At the r²SCAN+rVV10 level, potassium cerium indium sulfide (K2Ce2InS6) (space group #12) shows an E_hull of 72 meV atom⁻¹, a cohesion energy of 4.58 eV/atom, an electronic DOS g(EF) of 0.94 per eV per atom, a bare linear specific-heat coefficient γb of 24.3 mJ/(mol K²) and a ρ of 3.56 g/cm3.
According to DFT-r2SCAN, mercury protactinium fluoride (Hg2PaF6) (space group #162) has an E_hull of 38 meV atom⁻¹, a cohesion energy of 4.35 eV/atom, an electronic DOS g(EF) of 0.07 per eV per atom, a bare linear specific-heat coefficient γb of 1.53 mJ/(mol K²), a ρ of 7.70 g/cm3 and a heat of formation with spin-orbit effects included of -2.959 eV/atom.
According to DFT-r2SCAN, Ni6InBi intermetallic (space group #123) has an E_hull of 130 meV atom⁻¹, a cohesion energy of 4.00 eV/atom, an electronic DOS g(EF) of 0.56 per eV per atom, a bare linear specific-heat coefficient γb of 10.64 mJ/(mol K²), a ρ of 10.75 g/cm3 and a heat of formation with spin-orbit effects included of 0.098 eV/atom.
According to DFT-r2SCAN, Hf4ZnGa11 intermetallic (space group #99) has an E_hull of 13 meV atom⁻¹, a cohesion energy of 4.04 eV/atom, an electronic DOS g(EF) of 0.22 per eV per atom, a bare linear specific-heat coefficient γb of 8.2 mJ/(mol K²), a ρ of 9.65 g/cm3 and a heat of formation with spin-orbit effects included of -0.401 eV/atom.
According to DFT-r2SCAN, Ni (space group R-3m) has an E_hull of 20 meV atom⁻¹, a cohesion energy of 4.63 eV/atom, an electronic DOS g(EF) of 0.88 per eV per atom, a bare linear specific-heat coefficient γb of 2.08 mJ/(mol K²) and a ρ of 9.23 g/cm3. As measured, Ni (Fm-3m) has a cohesive energy of 4.44 eV per atom (extrapolated to 0 K) and a Sommerfeld coefficient of 7.02 mJ/(mol K²) (low-temperature specific heat). As measured, Ni (cubic, Fm-3m) has a density of 8.9 g/cm³ (293 K).
At the DFT-r2SCAN level, Ca8PdIn2 intermetallic (space group #12) shows an E_hull of 46 meV atom⁻¹, a cohesion energy of 2.71 eV/atom, an electronic DOS g(EF) of 0.76 per eV per atom, a bare linear specific-heat coefficient γb of 19.8 mJ/(mol K²) and a ρ of 3.10 g/cm3.
At the DFT-r2SCAN level, Fe3Rh12Pt (space group P4/mmm) shows an E_hull of 34 meV atom⁻¹, a cohesion energy of 5.39 eV/atom, an electronic DOS g(EF) of 1.01 per eV per atom, a bare linear specific-heat coefficient γb of 38.1 mJ/(mol K²), a ρ of 12.16 g/cm3 and a heat of formation with spin-orbit effects included of -0.080 eV/atom.
According to DFT-r2SCAN, Sc4HfGa5 (space group P4/mmm) has an E_hull of 72 meV atom⁻¹, a cohesion energy of 4.26 eV/atom, an electronic DOS g(EF) of 0.58 per eV per atom, a bare linear specific-heat coefficient γb of 13.8 mJ/(mol K²), a ρ of 6.36 g/cm3 and a heat of formation with spin-orbit effects included of -0.595 eV/atom.
According to DFT-r2SCAN, palladium silver telluride (Pd8AgTe2) (space group #8) has an E_hull of 40 meV atom⁻¹, a cohesion energy of 3.84 eV/atom, an electronic DOS g(EF) of 0.51 per eV per atom, a bare linear specific-heat coefficient γb of 13.3 mJ/(mol K²), a ρ of 10.77 g/cm3 and a heat of formation with spin-orbit effects included of -0.172 eV/atom.
According to DFT-r2SCAN, Sc2MnCo2 intermetallic (space group #71) has an E_hull of 87 meV atom⁻¹, a cohesion energy of 4.32 eV/atom, an electronic DOS g(EF) of 0.71 per eV per atom, a bare linear specific-heat coefficient γb of 8.35 mJ/(mol K²) and a ρ of 5.49 g/cm3.
At the DFT-r2SCAN level, ScHf2Ag intermetallic (space group #51) shows an E_hull of 43 meV atom⁻¹, a cohesion energy of 5.00 eV/atom, an electronic DOS g(EF) of 0.70 per eV per atom, a bare linear specific-heat coefficient γb of 6.56 mJ/(mol K²), a ρ of 9.99 g/cm3 and a heat of formation with spin-orbit effects included of -0.092 eV/atom.
According to DFT-r2SCAN, WMo4Cr intermetallic (space group #123) has an E_hull of 88 meV atom⁻¹, a cohesion energy of 5.58 eV/atom, an electronic DOS g(EF) of 0.48 per eV per atom, a bare linear specific-heat coefficient γb of 6.72 mJ/(mol K²), a ρ of 11.37 g/cm3 and a heat of formation with spin-orbit effects included of 0.089 eV/atom.
At the DFT-r2SCAN level, TaW intermetallic (space group #129) shows an E_hull of 24 meV atom⁻¹, a cohesion energy of 8.04 eV/atom, an electronic DOS g(EF) of 0.60 per eV per atom, a bare linear specific-heat coefficient γb of 2.82 mJ/(mol K²), a ρ of 17.99 g/cm3 and a heat of formation with spin-orbit effects included of -0.078 eV/atom.
At the DFT-r2SCAN level, La2CoCuAg intermetallic (space group #11) shows an E_hull of 52 meV atom⁻¹, a cohesion energy of 4.00 eV/atom, an electronic DOS g(EF) of 0.70 per eV per atom, a bare linear specific-heat coefficient γb of 8.20 mJ/(mol K²) and a ρ of 7.13 g/cm3.
At the DFT-r2SCAN level, Ba2Au3Al4Ge (space group P-4m2) shows an E_hull of 54 meV atom⁻¹, a cohesion energy of 3.85 eV/atom, an electronic DOS g(EF) of 0.52 per eV per atom, a bare linear specific-heat coefficient γb of 12.2 mJ/(mol K²), a ρ of 7.68 g/cm3 and a heat of formation with spin-orbit effects included of -0.616 eV/atom.
At the DFT-r2SCAN level, AlNi7As2Te2 (space group #139) shows an E_hull of 49 meV atom⁻¹, a cohesion energy of 4.16 eV/atom, an electronic DOS g(EF) of 0.32 per eV per atom, a bare linear specific-heat coefficient γb of 9.0 mJ/(mol K²), a ρ of 7.67 g/cm3 and a heat of formation with spin-orbit effects included of -0.289 eV/atom.